## Ba2OsCoO6 (space group Fm-3m)
DFT (LDA) results
remark: not the ground state
magnetic moment: 3.86 μB/formula unit